DFT results

Compound & Symmetry & Case & Functional & Volume [Å^3/atom] \\
\hline
hexagonal RhPdAs & P6̄2m & uniaxial [0001] strain of -2% & PET-OMAD-S (machine-learned potential) & 14.5 \\